DFT results

When Gd₂O₂Se (#164) is calculated with DFT (r2SCAN), the mean Bader charge on gadolinium atoms is 2.05 e, the mean Bader charge on oxygen atoms is -1.39 e and the mean Bader charge on selenium atoms is -1.32 e.
When Br₁₀FeY₆ (#2) is calculated with r²SCAN+rVV10, the conduction-band effective mass is 2.00 m_0.